Simulation summary

| compound | space group | case | functional | remark | highest power factor over relaxation time (300 K) [×10¹⁰ W/(m K² s)] | highest power factor over relaxation time (600 K) [×10¹⁰ W/(m K² s)] | highest power factor over relaxation time (900 K) [×10¹⁰ W/(m K² s)] |
|---|---|---|---|---|---|---|---|
| potassium hexafluoroarsenate (KAsF₆) | R3̄ | free holes | r2SCAN + SOC | The holes are so heavy that they may hop rather than move in bands, which the calculation assumes | 7.9 | 9.5 | 9.3 |